Calculated properties

C₆H₁₄N₄S₂ (space group P1̄, no. 2); r2SCAN+rVV10; bulk modulus B: 13 GPa
RbAu₃Ga₂ (space group Pnma, no. 62); r2SCAN; formation energy from the elements: -0.36 eV per atom
SrGaSn (space group P6₃/mmc, no. 194); r2SCAN (remark: metallic, and in good metals electrons carry most of the heat); electronic part of the thermal conductivity at 300 K derived from the electrical resistivity via the W–F law: 10 W m⁻¹ K⁻¹; bulk modulus divided by modulus of rigidity: 1.41; longitudinal sound velocity vL: 3.93 km/s; transverse sound velocity: 2.37 km/s; mean acoustic wave velocity: 2.62 km/s; TD: 256 K; κph,min: 0.52 W m⁻¹ K⁻¹
Zr₄AgAuN₂ (space group Amm2, no. 38); r2SCAN; stiffness coefficient c11: 313 GPa; stiffness coefficient c12: 105 GPa; stiffness coefficient c13: 120 GPa; stiffness coefficient c22: 295 GPa; stiffness coefficient c23: 81.0 GPa; stiffness coefficient c33: 268 GPa